Simulation summary

- Ba6P2BrCl3 (No. 12): r²SCAN+rVV10 E_hull 20 meV/atom, cohesive energy E_c 4.18 eV/atom, N(E_F) 0.34 per eV per atom, unrenormalized Sommerfeld coefficient γ_0 9.7 mJ/(mol K²), crystal density 4.40 g cm⁻³
- Sr4Pd4Si3 (No. 15): r2SCAN E_hull 43 meV/atom, cohesive energy E_c 4.15 eV/atom, N(E_F) 0.40 per eV per atom, unrenormalized Sommerfeld coefficient γ_0 10.2 mJ/(mol K²), crystal density 5.76 g cm⁻³
- BiP2O7 (No. 4): r2SCAN E_hull 109 meV/atom, cohesive energy E_c 4.83 eV/atom, N(E_F) 0.28 per eV per atom, unrenormalized Sommerfeld coefficient γ_0 6.5 mJ/(mol K²), crystal density 4.19 g cm⁻³, DFT+SOC formation energy -1.882 eV/atom
- Ca3In4Sn (Cmcm): r2SCAN E_hull 48 meV/atom, cohesive energy E_c 2.97 eV/atom, N(E_F) 0.36 per eV per atom, unrenormalized Sommerfeld coefficient γ_0 6.80 mJ/(mol K²), crystal density 5.13 g cm⁻³, DFT+SOC formation energy -0.589 eV/atom
- CaHfRh (No. 129): r2SCAN E_hull 87 meV/atom, cohesive energy E_c 5.17 eV/atom, N(E_F) 0.98 per eV per atom, unrenormalized Sommerfeld coefficient γ_0 6.93 mJ/(mol K²), crystal density 7.26 g cm⁻³, DFT+SOC formation energy -0.546 eV/atom
- RhPt4Cu4 (I4/mmm): r2SCAN E_hull 94 meV/atom, cohesive energy E_c 4.93 eV/atom, N(E_F) 0.83 per eV per atom, unrenormalized Sommerfeld coefficient γ_0 17.55 mJ/(mol K²), crystal density 15.39 g cm⁻³, DFT+SOC formation energy -0.071 eV/atom
- PaHBr2 (No. 194): r²SCAN+rVV10 E_hull 0.0 meV/atom, cohesive energy E_c 4.32 eV/atom, N(E_F) 0.05 per eV per atom, unrenormalized Sommerfeld coefficient γ_0 0.44 mJ/(mol K²), crystal density 7.02 g cm⁻³, DFT+SOC formation energy -1.261 eV/atom
- HfPd2Zn (No. 123): r2SCAN E_hull 68 meV/atom, cohesive energy E_c 4.64 eV/atom, N(E_F) 0.55 per eV per atom, unrenormalized Sommerfeld coefficient γ_0 5.20 mJ/(mol K²), crystal density 11.7 g cm⁻³, DFT+SOC formation energy -0.632 eV/atom
- Hf4PN3 (No. 194): r2SCAN E_hull 98 meV/atom, cohesive energy E_c 7.10 eV/atom, N(E_F) 0.17 per eV per atom, unrenormalized Sommerfeld coefficient γ_0 3.20 mJ/(mol K²), crystal density 12.55 g cm⁻³, DFT+SOC formation energy -1.695 eV/atom
- CsAgPb2Cl7 (I-4m2): r²SCAN+rVV10 E_hull 109 meV/atom, cohesive energy E_c 3.09 eV/atom, N(E_F) 0.30 per eV per atom, unrenormalized Sommerfeld coefficient γ_0 7.8 mJ/(mol K²), crystal density 4.59 g cm⁻³, DFT+SOC formation energy -1.279 eV/atom
- IrS2 (P-1): r²SCAN+rVV10 E_hull 111 meV/atom, cohesive energy E_c 5.00 eV/atom, N(E_F) 0.02 per eV per atom, unrenormalized Sommerfeld coefficient γ_0 0.15 mJ/(mol K²), crystal density 8.00 g cm⁻³, DFT+SOC formation energy -0.422 eV/atom; vs experiment: IrS2 (Pnma): cohesive energy = 4.77 eV per atom, density = 8.43 g/cm³ (298 K), formation enthalpy = -133.1 kJ/mol (298.15 K)
- Y2FeAu (No. 123): r2SCAN E_hull 195 meV/atom, cohesive energy E_c 4.42 eV/atom, N(E_F) 0.80 per eV per atom, unrenormalized Sommerfeld coefficient γ_0 7.60 mJ/(mol K²), crystal density 8.10 g cm⁻³, DFT+SOC formation energy -0.351 eV/atom
- YNi5Al7 (No. 44): r2SCAN E_hull 60 meV/atom, cohesive energy E_c 4.65 eV/atom, N(E_F) 0.32 per eV per atom, unrenormalized Sommerfeld coefficient γ_0 9.9 mJ/(mol K²), crystal density 5.30 g cm⁻³
- SrNi3Zn2 (No. 191): r2SCAN E_hull 8 meV/atom, cohesive energy E_c 3.31 eV/atom, N(E_F) 0.48 per eV per atom, unrenormalized Sommerfeld coefficient γ_0 6.72 mJ/(mol K²), crystal density 7.12 g cm⁻³
- La2AuIn8 (No. 123): r2SCAN E_hull 20 meV/atom, cohesive energy E_c 3.27 eV/atom, N(E_F) 0.43 per eV per atom, unrenormalized Sommerfeld coefficient γ_0 11.2 mJ/(mol K²), crystal density 8.04 g cm⁻³, DFT+SOC formation energy -0.508 eV/atom
- Nb2SnC (C2/m): r2SCAN E_hull 53 meV/atom, cohesive energy E_c 6.37 eV/atom, N(E_F) 0.48 per eV per atom, unrenormalized Sommerfeld coefficient γ_0 4.56 mJ/(mol K²), crystal density 8.15 g cm⁻³, DFT+SOC formation energy -0.433 eV/atom; vs experiment: Nb2SnC (MAX phase, P63/mmc): Sommerfeld coefficient = 3.148 mJ/(mol K²) (low-temperature heat capacity); Nb2SnC (P63/mmc): density = 8.4 g/cm³
- YHfNi10 (No. 47): r2SCAN E_hull 34 meV/atom, cohesive energy E_c 5.03 eV/atom, N(E_F) 0.71 per eV per atom, unrenormalized Sommerfeld coefficient γ_0 20.2 mJ/(mol K²), crystal density 9.24 g cm⁻³, DFT+SOC formation energy -0.278 eV/atom
- Ta2MoFe (No. 123): r2SCAN E_hull 55 meV/atom, cohesive energy E_c 6.64 eV/atom, N(E_F) 0.64 per eV per atom, unrenormalized Sommerfeld coefficient γ_0 6.00 mJ/(mol K²), crystal density 13.75 g cm⁻³, DFT+SOC formation energy -0.100 eV/atom
- Pt2Cu5Al (Pbam): r2SCAN E_hull 9 meV/atom, cohesive energy E_c 4.67 eV/atom, N(E_F) 0.24 per eV per atom, unrenormalized Sommerfeld coefficient γ_0 4.48 mJ/(mol K²), crystal density 12 g cm⁻³, DFT+SOC formation energy -0.357 eV/atom
- Ca3IrGa2 (No. 62): r2SCAN E_hull 32 meV/atom, cohesive energy E_c 3.72 eV/atom, N(E_F) 0.62 per eV per atom, unrenormalized Sommerfeld coefficient γ_0 8.76 mJ/(mol K²), crystal density 4.84 g cm⁻³, DFT+SOC formation energy -0.537 eV/atom
- BaPtSbO6 (No. 149): r2SCAN E_hull 52 meV/atom, cohesive energy E_c 4.62 eV/atom, N(E_F) 0.14 per eV per atom, unrenormalized Sommerfeld coefficient γ_0 2.88 mJ/(mol K²), crystal density 6.48 g cm⁻³, DFT+SOC formation energy -1.597 eV/atom
- Ag6SnF12 (No. 148): r2SCAN E_hull 5 meV/atom, cohesive energy E_c 3.27 eV/atom, N(E_F) 0.44 per eV per atom, unrenormalized Sommerfeld coefficient γ_0 19.6 mJ/(mol K²), crystal density 5.74 g cm⁻³, DFT+SOC formation energy -1.640 eV/atom
- Ni2Pt (No. 12): r2SCAN E_hull 9 meV/atom, cohesive energy E_c 5.09 eV/atom, N(E_F) 1.21 per eV per atom, unrenormalized Sommerfeld coefficient γ_0 8.58 mJ/(mol K²), crystal density 14.03 g cm⁻³, DFT+SOC formation energy -0.089 eV/atom
- AuAsTe (No. 8): r²SCAN+rVV10 E_hull 39 meV/atom, cohesive energy E_c 3.14 eV/atom, N(E_F) 0.26 per eV per atom, unrenormalized Sommerfeld coefficient γ_0 1.83 mJ/(mol K²), crystal density 9.05 g cm⁻³, DFT+SOC formation energy -0.017 eV/atom